Simulation summary

Rb2RuO2F4 (C2/m, no. 12) by r²SCAN shifted to the HSE06 gap -> direct absorption edge (α = 1 μm⁻¹) 3.27 eV, calculated offset of the absorption onset above the band gap 0.15 eV, direct absorption edge (α = 10 μm⁻¹) 4.91 eV, coefficient of direct absorption for 589 nm light 0.00 per μm, ideal solar cell efficiency for a 0.5 μm thick absorber with direct absorption only 1.6 %